Ti5AlSb2 (I4/mcm); PBEsol+DMFT at 600 K with a fixed double counting, paramagnetic; paramagnet's gap by DMFT 0.0 eV; mass enhancement by DMFT 1.3; electronic heat capacity coefficient γ by DMFT, per formula unit 17.2 mJ/(mol K²); largest instantaneous local moment along one axis by DMFT 1.68 μB; paramagnet's largest lasting local moment along one axis by DMFT 0.2 μB
BaAlGeH (P3m1, no. 156), at 8 gigapascals; PBE+D3(BJ); lowest optical phonon at the zone centre (negative if imaginary) 131.4 cm⁻¹
GaSbO3 (R3m); r²SCAN+rVV10; density 6.40 g/cm³; energy above competing phases 98 meV/atom; cohesive energy 4.57 eV/atom
K₂PdBr₃F₃ (P3m1, no. 156); r²SCAN+rVV10; density 3.73 g/cm³; cohesive energy 3.09 eV/atom
ZnSiN₂ (zinc silicon nitride) (P3m1, no. 156), (101̄0) in-plane biaxial strain of +1%; DFT-PBE; hole mass (harmonic mean over directions) 0.539 m_e; energy relative to the unstrained cell 2.212 meV/atom; mean in-plane stress, positive in tension 3.362 GPa
RbAg₃SeBr₂ (Cmme, no. 67); DFT-r2SCAN; volume 29 Å³ per atom
Cs₂ZnSiO₄ (I4̄, no. 82); DFT-HSE06; calculated band gap 5.8 eV
V2GeC (P63/mmc); DFT-r2SCAN; density 6.60 g/cm³; energy above competing phases -34 meV/atom; cohesive energy 5.75 eV/atom; states at Fermi level 0.62 per eV per atom [measured: density 6.49 g/cm³ (theoretical density from lattice parameters)]